Computed values

Within r2SCAN meta-GGA, CoRhTe₄ (P2₁/c) is found to have a Curie Weiss temperature of 265 K.
Gd₂Si₂O₇ (C2/m) was studied in r2SCAN meta-GGA, where its Curie Weiss temperature equals -10 K.
Within r2SCAN+U, Mn₂(PO₄)Cl (Pna2₁) is found to have a Curie Weiss temperature of -77 K.
CsFeInF₆ (C2) was studied in r2SCAN+U, where its Curie Weiss temperature equals -0.43 K.